DFT results

With r2SCAN, we obtain for InGa4Al2As7 (R3m) a mass density of 4.891 g/cm3, an average nearest-neighbour interatomic distance of 2.464 angstrom, a unit-cell edge length a of 4.052 angstrom, a unit-cell edge length c of 69.63 angstrom and an avg. NN distance at the As site (4 neighbors) of 2.484 angstrom.